Within PET-MAD-S 1.6 (machine-learned potential), Ag$_8$F$_6$S (R$\bar{3}$) ((10$\bar{1}$0)-plane biaxial strain: +1.5%) is found to have a lowest zone-center optical phonon frequency (negative if imaginary) of 16.29 cm⁻¹.

Within GGA-PBEsol, AlB$_3$N$_4$ (P$\bar{4}$3m) (-1.5% uniaxial deformation along [111]) is found to have a lowest zone-center optical phonon frequency (negative if imaginary) of 452.2 cm⁻¹, an orientation-averaged phonon thermal conductivity at 300 K of 153.7 W m-1 K-1, a lattice thermal conductivity perpendicular to the c axis at 300 K of 147.9 W m-1 K-1, a c-axis κ$_{lat}$ at 300 K of 165.5 W m-1 K-1 and an average lattice thermal conductivity of the isotopically pure crystal at 300 K of 162.3 W m-1 K-1.